First-principles data

Crystal, Symmetry, Case, Theory, Remark, Result
monoclinic Ga2O3, -, Ti-Be pair (Ti_Ga–Be_Ga), HSE06 hybrid DFT, -, charge-state transition level (+/0) referenced to the VBM 0.66 eV; charge-state transition level (+/0) under the CBM 3.53 eV; charge-state transition level (0/-) referenced to the VBM 4.06 eV; charge-state transition level (0/-) under the CBM 0.12 eV
tetragonal FeCu2Ga, P4/mmm, -, DFT (PBEsol), doubtful, spin-orbit-induced magnetic anisotropy energy (positive for an easy axis) -0.022 meV per atom; magnetocrystalline anisotropy constant K (K > 0 for an easy axis) -0.304 MJ/m³
orthorhombic Si2Te, Cmcm, mobile electrons, r2SCAN with spin–orbit coupling, "The undoped crystal's own electrons and holes change the coefficient by 10 μV/K or more up to 10²⁰ per cm³ at 300 K, up to 10²⁰ at 600 K and up to 10²¹ at 900 K, and the second set's often at heavier doping and lower temperature too. Those values, of which some even have their sign reversed, hang on the overlap, and on giving electrons and holes the same relaxation time. r2SCAN can close a real gap. HSE06 gives these bands a gap of 0.05 eV", thermopower at 600 K for a doping level of 1e+18 cm⁻³ -10 uV/K; thermopower at 600 K for a doping level of 1e+19 cm⁻³ -13 uV/K; thermopower at 600 K for a doping level of 1e+20 cm⁻³ -41 uV/K; thermopower at 600 K for a doping level of 1e+21 cm⁻³ -82 uV/K
orthorhombic AgBF4, Pnma, -, GW (G₀W₀@r2SCAN), -, calculated energy gap 7.53 eV
TiTa5, Cmmm, -, r2SCAN meta-GGA, -, average volume per atom 17.9 Å3/atom
rhombohedral Pt2Te3, R-3m, "single Pt ↔ Te site swap, charge: 0", r2SCAN+rVV10, -, E_f (close antisite pair) 2.46 eV
Ca2RhO3, Immm, -, r2SCAN meta-GGA, -, "plasma frequency ωp 3.05 eV; RMS Fermi velocity 5.47 ×10⁵ m/s; λ × ρ0 30.0 ×10⁻¹⁶ Ω m²; smallest principal plasma frequency 0.11 eV; ωp,max 4.44 eV; resistivity–mean free path product along the best axis 13.6 ×10⁻¹⁶ Ω m²"
monoclinic ordered W0.5Mo0.5S1.25Te0.75, Pm, "neutral W-on-Mo antisite defect (W_Mo) (next to 4 S and 2 Te), 24-atom cell, from the pure elements", r2SCAN meta-GGA, doubtful: it includes the strain energy of another functional's geometry, formation energy E_f 0.38 eV